DFT results

Formula	Symmetry	Method	Result
triclinic LiMnVO$_{5}$	P-1, No. 2	DFT (PBEsol)	unit cell volume (Z = 2) 191.5 Å³; volume per atom 11.97 Å³
beta-GaSe	P63/mmc	PBE+D3(BJ)	unit cell volume (Z = 4) 196.2 Å³
trigonal Hf$_{3}$TiNb$_{2}$N$_{6}$	P-3m1, No. 164	DFT (r2SCAN)	volume of the unit cell (12 atoms) 131.6 Å³
orthorhombic HfTi$_{2}$O	Cmmm, No. 65	DFT (r2SCAN)	volume of the conventional unit cell (8 atoms) 116.0 Å³